Calculated properties

Pb$_8$S$_3$Se$_5$ in C2/m was studied in PET-MAD-S 1.6 (machine-learned potential), where its unit cell volume equals 911.7 Å³ and its number of formula units Z equals 2.

cadmium metagermanate in C2/c was studied in PBE, where its unit cell volume equals 547.6 Å³ and its number of atoms in the cell equals 40.

CdZnSSe in R3m was studied in Stillinger-Weber (force field), where its volume of the conventional unit cell (hexagonal axes) equals 283.2 Å³ and its number of formula units Z equals 3.

MgZn$_3$Se$_2$Te$_2$ in P3m1 was studied in PBEsol, where its unit-cell volume equals 210.5 Å³, its number of formula units Z equals 1 and its volume per atom equals 26.32 Å³.

Within HSE06, cuprous tetrachloroaluminate in I$\bar{4}$ is found to have a unit cell volume of 328.9 Å³ and a number of formula units Z of 2.

FeCo2Pd3 in Cmmm was studied in r2SCAN, where its conventional cell volume equals 160.6 Å³ and its number of formula units Z equals 2.

HfNi$_{11}$P in C2/m was studied in r2SCAN, where its cell volume equals 293.0 Å³, its number of formula units Z equals 2 and its volume per atom equals 11.27 Å³.

Within PBEsol, Sc$_2$Cu$_4$AlGa$_5$ in Cmmm is found to have a unit cell volume (24 atoms) of 363.8 Å³ and a volume per atom of 15.16 Å³.

Rb$_3$AsO$_3$ in P2$_1$3 was studied in r2SCAN, where its unit cell volume (Z = 4) equals 624.7 Å³ and its volume per atom equals 22.31 Å³.

FrPb$_2$F$_5$ in I4/mmm was studied in PBEsol, where its volume of the unit cell equals 317.4 Å³, its number of atoms in the cell equals 16 and its volume per atom equals 19.84 Å³.

Within HSE06, half-Heusler ZrIrAs is found to have a volume of the unit cell (Z = 4) of 226.6 Å³.

Within PBEsol, Cu$_6$Sb$_3$As in R$\bar{3}$m is found to have a cell volume V (hexagonal axes) of 586.8 Å³ and a number of formula units Z of 3.

Within MACE-MPA-0 (machine-learned potential), SiAsPO$_7$ in P2$_1$ is found to have a volume of the conventional unit cell (20 atoms) of 210.9 Å³.

Within r2SCAN, Ti$_3$CoIr$_2$Al$_6$ in Cmmm is found to have a cell volume of 347.7 Å³ and a number of formula units Z of 2.

Ga$_5$P$_2$Bi$_3$ in Imm2 was studied in PET-OMAD-S (machine-learned potential), where its cell volume V (20 atoms) equals 525.7 Å³ and its volume per atom equals 26.28 Å³.

Fe2CoNi in Cmcm was studied in EAM (force field) (remark: doubtful: it relaxed to a cell whose proportions differ from the given one's by over 8%), where its cell volume equals 183.2 Å³, its number of formula units Z equals 4 and its volume per atom equals 11.45 Å³.

zinc blende ZnTe was studied in r2SCAN+D3(BJ), where its unit cell volume (8 atoms) equals 222.5 Å³.

α-quartz SiO2 in P3121 was studied in PBEsol, where its unit cell volume equals 115.7 Å³ and its number of atoms in the cell equals 9.

Nb$_2$PdSe$_6$ in C2/m was studied in r2SCAN+rVV10, where its unit-cell volume (18 atoms) equals 399.8 Å³.

Within PBE, Rb4Au7Sn2 in R-3m is found to have a cell volume (hexagonal axes, Z = 3) of 1237 Å³.

Within PBE0, SnHgS$_2$ in R3m is found to have a cell volume V (hexagonal axes, 12 atoms) of 320.0 Å³.

calcium titanium trioxide in R3c was studied in r2SCAN, where its unit cell volume (hexagonal axes) equals 340.2 Å³ and its number of formula units Z equals 6.

Sr2MnCoO6 in P4/mmm was studied in PBEsol, where its unit cell volume (10 atoms) equals 108.1 Å³.

Within PBEsol, AgCu in P4/mmm is found to have a cell volume of 28.12 Å³ and a number of atoms in the cell of 2.